Zn2HfSnO6 in R3 was studied in PBEsol, where its conventional cell volume (hexagonal axes) equals 341.4 Å³ and its number of atoms in the cell equals 30. CuBe₁₅S₁₆ in No. 121 was studied in r2SCAN, where its volume of the unit cell (Z = 2) equals 939.5 Å³.